Calculated properties

Q: What does DFT-r2SCAN give for Sn2SrBa2 [#127]?
A: The Ba 5d PDOS at EF (states/eV/Ba atom) is 0.69, the Sr 4d PDOS at EF (states/eV/Sr atom) is 0.55, the Sn 5s PDOS at EF (states/eV/Sn atom) is 0.007 and the Sn 5p PDOS at EF (states/eV/Sn atom) is 0.95.

Task: estimate the DFT-r2SCAN result for ZnCo3Zr8 [#21].
Answer: Zr 4d PDOS at EF (states/eV/Zr atom) 1.12, Co 3d PDOS at EF (states/eV/Co atom) 0.69 and Zn 3d PDOS at EF (states/eV/Zn atom) 0.020

Task: estimate the DFT-r2SCAN result for Zn8Pt2Ni [#71].
Answer: Ni 3d PDOS at EF (states/eV/Ni atom) 0.45, Pt 5d PDOS at EF (states/eV/Pt atom) 0.15 and Zn 3d PDOS at EF (states/eV/Zn atom) 0.006

Q: What does DFT-r2SCAN give for PaPdBa2O6 [#123]?
A: The Ba 5d PDOS at EF (states/eV/Ba atom) is 0.003, the Pd 4d PDOS at EF (states/eV/Pd atom) is 0.41, the Pa 6d PDOS at EF (states/eV/Pa atom) is 0.005, the Pa 5f PDOS at EF (states/eV/Pa atom) is 0.022 and the O 2p PDOS at EF (states/eV/O atom) is 0.043.